crystal; space group; functional; electronic heat capacity coefficient γ [mJ/(mol K²)]; experiment
vanadium (V); #223; PBEsol+DMFT; 2.913; V (Im-3m): Sommerfeld coefficient 9.82 mJ/(mol K²)